Simulation summary

Compound & Space group & Theory & Result \\
\hline
Fm-3m Ar(110) on F-43m SiC(110) & - & r2SCAN+rVV10 with HSE06 band edges & valence band step from SiC to Ar -4.53 eV; conduction band step from SiC to Ar 3.66 eV \\
Hf3Ta2Se9Te & P3m1 & rVV10 & formation enthalpy -0.99 eV per atom \\